* HoRh2Ge2 [I4/mmm]: DFT (r2SCAN) critical temperature Tc (Coulomb pseudopotential μ* = 0.10, 4f moments excluded) 0.92 K, critical temperature Tc (Coulomb pseudopotential μ* = 0.16, 4f moments excluded) 0.16 K